compound & symmetry & method & result \\
\hline
Mn2Pd9Bi & P4/mmm & DFT (r2SCAN) & distance to the convex hull 6 meV atom⁻¹; cohesive energy (E_coh) 4.12 eV atom⁻¹; density of states at the Fermi energy 0.63 per eV per atom; bare Sommerfeld coefficient 17.9 mJ/(mol K²); D_calc 11.3 g/cc; energy of formation including the spin-orbit interaction -0.300 eV atom⁻¹ \\
Mg3IrPd2 & P4/mmm & DFT (r2SCAN) & distance to the convex hull 9 meV atom⁻¹; cohesive energy (E_coh) 4.02 eV atom⁻¹; density of states at the Fermi energy 0.28 per eV per atom; bare Sommerfeld coefficient 3.96 mJ/(mol K²); D_calc 8.64 g/cc; energy of formation including the spin-orbit interaction -0.598 eV atom⁻¹ \\
Sc4CP & C2/c & DFT (r2SCAN) & distance to the convex hull 90 meV atom⁻¹; cohesive energy (E_coh) 5.32 eV atom⁻¹; density of states at the Fermi energy 0.56 per eV per atom; bare Sommerfeld coefficient 7.92 mJ/(mol K²); D_calc 3.16 g/cc \\
LaAg10Al2 & Fmmm & DFT (r2SCAN) & distance to the convex hull 34 meV atom⁻¹; cohesive energy (E_coh) 3.19 eV atom⁻¹; density of states at the Fermi energy 0.41 per eV per atom; bare Sommerfeld coefficient 12.6 mJ/(mol K²); D_calc 8.71 g/cc \\
Ba3YZr2O9 & P-3m1 & DFT (r2SCAN) & distance to the convex hull 60 meV atom⁻¹; cohesive energy (E_coh) 6.53 eV atom⁻¹; density of states at the Fermi energy 0.38 per eV per atom; bare Sommerfeld coefficient 13.3 mJ/(mol K²); D_calc 5.85 g/cc \\
CaMgRh4 & F-43m & DFT (r2SCAN) & distance to the convex hull 52 meV atom⁻¹; cohesive energy (E_coh) 4.60 eV atom⁻¹; density of states at the Fermi energy 1.04 per eV per atom; bare Sommerfeld coefficient 14.76 mJ/(mol K²); D_calc 7.88 g/cc \\
Pd9Au2Sb & P4/mmm & DFT (r2SCAN) & distance to the convex hull 18 meV atom⁻¹; cohesive energy (E_coh) 4.04 eV atom⁻¹; density of states at the Fermi energy 0.75 per eV per atom; bare Sommerfeld coefficient 21.1 mJ/(mol K²); D_calc 12.96 g/cc; energy of formation including the spin-orbit interaction -0.186 eV atom⁻¹ \\
KUTiTe5 & Pmma & r²SCAN+rVV10 & distance to the convex hull 21 meV atom⁻¹; cohesive energy (E_coh) 4.00 eV atom⁻¹; density of states at the Fermi energy 0.30 per eV per atom; bare Sommerfeld coefficient 5.68 mJ/(mol K²); D_calc 6.20 g/cc; energy of formation including the spin-orbit interaction -0.961 eV atom⁻¹ \\
AuSb2Se & C2/m & DFT (r2SCAN) & distance to the convex hull 110 meV atom⁻¹; cohesive energy (E_coh) 2.80 eV atom⁻¹; density of states at the Fermi energy 0.50 per eV per atom; bare Sommerfeld coefficient 4.76 mJ/(mol K²); D_calc 8.84 g/cc; energy of formation including the spin-orbit interaction -0.054 eV atom⁻¹ \\
Sr2CaPt4Ga3 & P-4m2 & DFT (r2SCAN) & distance to the convex hull 60 meV atom⁻¹; cohesive energy (E_coh) 4.60 eV atom⁻¹; density of states at the Fermi energy 0.49 per eV per atom; bare Sommerfeld coefficient 11.5 mJ/(mol K²); D_calc 9.46 g/cc; energy of formation including the spin-orbit interaction -0.874 eV atom⁻¹ \\
Y2Zn17 & R-3m & DFT (r2SCAN) & distance to the convex hull 0.0 meV atom⁻¹; cohesive energy (E_coh) 2.03 eV atom⁻¹; density of states at the Fermi energy 0.21 per eV per atom; bare Sommerfeld coefficient 9.3 mJ/(mol K²); D_calc 7.30 g/cc \\
Ni6GaAs & P4/mmm & DFT (r2SCAN) & distance to the convex hull 25 meV atom⁻¹; cohesive energy (E_coh) 4.43 eV atom⁻¹; density of states at the Fermi energy 0.56 per eV per atom; bare Sommerfeld coefficient 10.64 mJ/(mol K²); D_calc 9.31 g/cc \\
RbPtNp2S4 & Cmcm & DFT (r2SCAN) & distance to the convex hull 67 meV atom⁻¹; cohesive energy (E_coh) 5.04 eV atom⁻¹; density of states at the Fermi energy 0.33 per eV per atom; bare Sommerfeld coefficient 6.24 mJ/(mol K²); D_calc 7.45 g/cc; energy of formation including the spin-orbit interaction -1.617 eV atom⁻¹ \\
Li3Mn2HfSe6 & C2/m & DFT (r2SCAN) & distance to the convex hull 19 meV atom⁻¹; cohesive energy (E_coh) 3.97 eV atom⁻¹; density of states at the Fermi energy 0.34 per eV per atom; bare Sommerfeld coefficient 9.6 mJ/(mol K²); D_calc 5.44 g/cc; energy of formation including the spin-orbit interaction -1.242 eV atom⁻¹ \\
Cs6Au2I2Cl & C2/m & r²SCAN+rVV10 & distance to the convex hull 83 meV atom⁻¹; cohesive energy (E_coh) 2.62 eV atom⁻¹; density of states at the Fermi energy 0.05 per eV per atom; bare Sommerfeld coefficient 1.3 mJ/(mol K²); D_calc 4.15 g/cc; energy of formation including the spin-orbit interaction -1.093 eV atom⁻¹ \\
Sc3ZrAu4 & R-3m & DFT (r2SCAN) & distance to the convex hull 41 meV atom⁻¹; cohesive energy (E_coh) 4.69 eV atom⁻¹; density of states at the Fermi energy 0.87 per eV per atom; bare Sommerfeld coefficient 16.32 mJ/(mol K²); D_calc 10.77 g/cc; energy of formation including the spin-orbit interaction -0.788 eV atom⁻¹ \\
MgCoIrAl & F-43m & DFT (r2SCAN) & distance to the convex hull 88 meV atom⁻¹; cohesive energy (E_coh) 4.77 eV atom⁻¹; density of states at the Fermi energy 0.26 per eV per atom; bare Sommerfeld coefficient 2.44 mJ/(mol K²); D_calc 9.32 g/cc; energy of formation including the spin-orbit interaction -0.468 eV atom⁻¹ \\
PtAg & Pmmn & DFT (r2SCAN) & distance to the convex hull 37 meV atom⁻¹; cohesive energy (E_coh) 4.32 eV atom⁻¹; density of states at the Fermi energy 0.38 per eV per atom; bare Sommerfeld coefficient 1.80 mJ/(mol K²); D_calc 15.53 g/cc; energy of formation including the spin-orbit interaction -0.029 eV atom⁻¹ \\
Nb2RuPd & P4/mmm & DFT (r2SCAN) & distance to the convex hull 85 meV atom⁻¹; cohesive energy (E_coh) 6.07 eV atom⁻¹; density of states at the Fermi energy 0.66 per eV per atom; bare Sommerfeld coefficient 6.28 mJ/(mol K²); D_calc 10.19 g/cc \\
YTi2Ru3 & P4/mmm & DFT (r2SCAN) & distance to the convex hull 53 meV atom⁻¹; cohesive energy (E_coh) 6.01 eV atom⁻¹; density of states at the Fermi energy 0.32 per eV per atom; bare Sommerfeld coefficient 4.50 mJ/(mol K²); D_calc 8.43 g/cc \\
SrIn5Ga & P4/mmm & DFT (r2SCAN) & distance to the convex hull 90 meV atom⁻¹; cohesive energy (E_coh) 2.59 eV atom⁻¹; density of states at the Fermi energy 0.37 per eV per atom; bare Sommerfeld coefficient 6.16 mJ/(mol K²); D_calc 6.42 g/cc \\
EuNpO4(OH)·H2O & P-1 & DFT (r2SCAN) & distance to the convex hull 0.0 meV atom⁻¹; cohesive energy (E_coh) 5.06 eV atom⁻¹; density of states at the Fermi energy 0.54 per eV per atom; bare Sommerfeld coefficient 14.0 mJ/(mol K²); D_calc 6.39 g/cc; energy of formation including the spin-orbit interaction -2.307 eV atom⁻¹ \\
YTaAl & P4/nmm & DFT (r2SCAN) & distance to the convex hull 88 meV atom⁻¹; cohesive energy (E_coh) 5.46 eV atom⁻¹; density of states at the Fermi energy 0.49 per eV per atom; bare Sommerfeld coefficient 3.45 mJ/(mol K²); D_calc 7.26 g/cc; energy of formation including the spin-orbit interaction -0.235 eV atom⁻¹ \\
Y14ScZr & P4/mmm & DFT (r2SCAN) & distance to the convex hull 86 meV atom⁻¹; cohesive energy (E_coh) 4.13 eV atom⁻¹; density of states at the Fermi energy 1.05 per eV per atom; bare Sommerfeld coefficient 39.7 mJ/(mol K²); D_calc 4.45 g/cc \\
Sc5Hf & C2/m & DFT (r2SCAN) & distance to the convex hull 103 meV atom⁻¹; cohesive energy (E_coh) 4.31 eV atom⁻¹; density of states at the Fermi energy 1.28 per eV per atom; bare Sommerfeld coefficient 18.12 mJ/(mol K²); D_calc 4.55 g/cc; energy of formation including the spin-orbit interaction 0.100 eV atom⁻¹ \\
Ti4Rh3Cu4 & Immm & DFT (r2SCAN) & distance to the convex hull 25 meV atom⁻¹; cohesive energy (E_coh) 5.06 eV atom⁻¹; density of states at the Fermi energy 0.59 per eV per atom; bare Sommerfeld coefficient 15.2 mJ/(mol K²); D_calc 8.27 g/cc \\
PrNi2Ge2 & I4/mmm & DFT (r2SCAN) & distance to the convex hull 0.0 meV atom⁻¹; density of states at the Fermi energy 0.68 per eV per atom; bare Sommerfeld coefficient 8.05 mJ/(mol K²); D_calc 7.93 g/cc \\
Ba2Ga3Ge & Pmm2 & DFT (r2SCAN) & distance to the convex hull 6 meV atom⁻¹; cohesive energy (E_coh) 3.38 eV atom⁻¹; density of states at the Fermi energy 0.45 per eV per atom; bare Sommerfeld coefficient 6.30 mJ/(mol K²); D_calc 5.44 g/cc \\
Fe3Co4 & R-3m & DFT (r2SCAN) & distance to the convex hull 87 meV atom⁻¹; cohesive energy (E_coh) 4.80 eV atom⁻¹; density of states at the Fermi energy 0.65 per eV per atom; bare Sommerfeld coefficient 10.71 mJ/(mol K²); D_calc 8.49 g/cc \\
La2Co2Ga & P4/mbm & DFT (r2SCAN) & distance to the convex hull 187 meV atom⁻¹; cohesive energy (E_coh) 4.15 eV atom⁻¹; density of states at the Fermi energy 0.98 per eV per atom; bare Sommerfeld coefficient 11.50 mJ/(mol K²); D_calc 7.22 g/cc \\
Pd8Pt2Al & C2/m & DFT (r2SCAN) & distance to the convex hull 8 meV atom⁻¹; cohesive energy (E_coh) 4.60 eV atom⁻¹; density of states at the Fermi energy 1.24 per eV per atom; bare Sommerfeld coefficient 32.0 mJ/(mol K²); D_calc 12.95 g/cc; energy of formation including the spin-orbit interaction -0.264 eV atom⁻¹ \\
Sr3Zn2Si2 & C2/m & DFT (r2SCAN) & distance to the convex hull 84 meV atom⁻¹; cohesive energy (E_coh) 2.90 eV atom⁻¹; density of states at the Fermi energy 0.52 per eV per atom; bare Sommerfeld coefficient 8.54 mJ/(mol K²); D_calc 3.98 g/cc \\